Computed values

1. orthorhombic Cs$_2$NiO$_4$ in Pnma: r²SCAN+U total spin moment 0.00 μB per formula unit
2. cubic ScFe$_2$ in Fd$\bar{3}$m: r2SCAN net magnetic moment 3.34 μB per formula unit
3. delafossite AgInO2 in R-3m: HSE06 total spin moment 0.00 μB per formula unit
4. Li2FeP2S6 in P312: PBEsol+U (remark: another spin order may be lower) magnetic moment 4.00 μB/formula unit
5. monoclinic In$_4$Nb$_3$O$_6$ in P2$_1$/m: r²SCAN+rVV10 net moment per formula unit 0.00 μB
6. D019 MoCo$_3$: vdW-DF-C09 magnetic moment per formula unit 0.39 μB
7. orthorhombic Na$_2$FeAlF$_7$ in Imma: PBE+U magnetic moment 0.00 μB/formula unit
8. Ruddlesden-Popper Ba$_2$ZrS$_4$: HSEsol magnetic moment per formula unit 0.00 μB
9. triclinic (PCl$_3$)(POCl$_3$) in P$\bar{1}$: r²SCAN+D4 magnetic moment per formula unit 0.00 μB
10. rhombohedral KV$_4$S$_8$ in R3m: r2SCAN (remark: the magnetic order is undecided) total magnetization per formula unit 5.00 μ_B
11. cubic Ba$_2$SbVO$_6$ in Fm$\bar{3}$m: r2SCAN (remark: another spin order may be lower) total spin moment per formula unit 2.0 μB
12. monoclinic InAl$_2$Sb$_3$ in Cc: r²SCAN+rVV10 magnetic moment 0.00 μB per formula unit
13. tetragonal BaCu$_2$O$_2$ in I4$_1$/amd: r²SCAN+U magnetic moment per formula unit 0.00 μB
14. monoclinic Rb$_2$BeTiO$_4$ in Cc: r²SCAN+rVV10 total spin moment 0.00 μB per formula unit
15. Ho3Mg3RhAu2 in P-62m: r2SCAN (remark: 4f moments left out) magnetic moment 0.00 μB/formula unit
16. manganite (HMnO$_2$): PBE total magnetization per formula unit 0.00 μ_B